Computed values

| compound | space group | functional | direct optical absorption onset E_onset at 1 μm⁻¹ [eV] | calculated energy difference ΔE (absorption onset minus band gap) [eV] | direct optical absorption onset E_onset at 10 μm⁻¹ [eV] | α_direct at λ = 589 nm [per μm] | η_max of an ideal 0.5 μm thick solar cell (direct transitions only) [%] |
|---|---|---|---|---|---|---|---|
| WTiZnO6 | P-31c | r2SCAN shifted to the HSE06 gap | 4.45 | 0.35 | 4.58 | 0.00 | 0.0 |
| TcMg3H7 | P63/mmc | r2SCAN shifted to the HSE06 gap | 3.93 | 0.13 | 4.15 | 0.00 | 0.1 |
| BaZnC2N4 | Pbca | r2SCAN shifted to the HSE06 gap | 5.30 | 0.31 | 5.83 | 0.00 | 0.0 |
| V2HgCl4 | C2/m | r2SCAN+U+rVV10 shifted to the HSE06 gap | 3.29 | 0.01 | 3.81 | 0.00 | 2.2 |
| Tl5NaI6 | C2/m | r2SCAN+rVV10 shifted to the HSE06 gap | 3.04 | 0.17 | 3.61 | 0.00 | 3.9 |
| KVMoF6 | P312 | r2SCAN+U shifted to the HSE06 gap | 3.80 | 0.28 | 3.85 | 0.00 | 0.3 |
| SrNbAsO6 | P312 | r2SCAN shifted to the HSE06 gap | 4.56 | 0.54 | 5.11 | 0.00 | 0.0 |
| CaK4F6 | R-3c | r2SCAN shifted to the HSE06 gap | 8.42 | 0.02 | 9.27 | 0.00 | 0.0 |
| C34H28O2 | P-1 | r2SCAN+rVV10 shifted to the HSE06 gap | 3.97 | 0.00 | 4.67 | 0.00 | 0.0 |
| ZrK2Si2O7 | P21/c | r2SCAN shifted to the HSE06 gap | 6.73 | 0.27 | 6.95 | 0.00 | 0.0 |
| VThO4Br | C2/m | r2SCAN shifted to the HSE06 gap | 3.69 | 0.81 | 4.33 | 0.00 | 1.3 |
| C4H12N18O4Zn | P21/c | r2SCAN+rVV10 shifted to the HSE06 gap | 4.84 | 0.00 | 5.14 | 0.00 | 0.0 |
| CaMn3Cl8 | R-3m | r2SCAN+U+rVV10 shifted to the HSE06 gap | 5.94 | 1.02 | 6.55 | 0.00 | 0.0 |
| Zn2GeSiN4 | I-4 | r2SCAN shifted to the HSE06 gap | 4.10 | 0.09 | 5.07 | 0.00 | 0.0 |
| MnAgCsTe2 | Cmme | r2SCAN+rVV10 shifted to the HSE06 gap | 2.86 | 0.28 | 3.11 | 0.00 | 5.8 |
| RaMnAs2O8 | C2/m | r2SCAN+U shifted to the HSE06 gap | 3.99 | 0.39 | 4.17 | 0.00 | 0.3 |
| lithium metaplumbate | C2/c | r2SCAN shifted to the HSE06 gap | 3.26 | 0.27 | 3.78 | 0.00 | 2.2 |
| PbRaSi2O6 | Cmcm | r2SCAN shifted to the HSE06 gap | 5.80 | 0.73 | 5.92 | 0.00 | 0.0 |
| K4IBr3 | Cmmm | r2SCAN+rVV10 shifted to the HSE06 gap | 5.27 | 0.17 | 6.25 | 0.00 | 0.0 |
| NiCaO3 | P63/mmc | r2SCAN+U shifted to the HSE06 gap | 3.30 | 0.45 | 3.52 | 0.00 | 1.9 |
| Gd2O2ICl | P4mm | r2SCAN+rVV10 shifted to the HSE06 gap | 4.99 | 0.35 | 5.68 | 0.00 | 0.0 |
| MnRbI2Br | I4cm | r2SCAN+U+rVV10 shifted to the HSE06 gap | 3.75 | 0.12 | 4.13 | 0.00 | 0.3 |
| Tl2HfW3O12 | R-3m | r2SCAN shifted to the HSE06 gap | 4.20 | 0.19 | 4.60 | 0.00 | 0.0 |
| α-PbO2-type manganese difluoride | - | r2SCAN+U shifted to the HSE06 gap | 5.65 | 0.79 | 6.86 | 0.00 | 0.0 |
| Pb6O(BO3)3F | Pbcm | r2SCAN shifted to the HSE06 gap | 4.05 | 0.20 | 4.52 | 0.00 | 0.1 |
| Al2MgCa2Si3O12 | P-1 | r2SCAN shifted to the HSE06 gap | 7.05 | 0.14 | 8.07 | 0.00 | 0.0 |
| Cs2(HF)(HF2)Cl | Fmm2 | r2SCAN shifted to the HSE06 gap | 7.20 | 0.12 | 8.36 | 0.00 | 0.0 |
| CaCu(SeO3)2 | C2/c | r2SCAN shifted to the HSE06 gap | 3.97 | 0.02 | 3.97 | 0.00 | 0.0 |
| CrGaF5 | C2/c | r2SCAN+U shifted to the HSE06 gap | 5.39 | 1.75 | 8.85 | 0.00 | 0.1 |
| C6H16AuBF4N4 | C2/c | r2SCAN+rVV10 shifted to the HSE06 gap | 2.87 | 0.00 | 2.87 | 0.00 | 6.1 |
| Co3GdO6 | C2/m | r2SCAN+U shifted to the HSE06 gap | 4.21 | 0.10 | 4.35 | 0.00 | 0.0 |
| LaGeSbO6 | P312 | r2SCAN shifted to the HSE06 gap | 5.86 | 0.34 | 6.34 | 0.00 | 0.0 |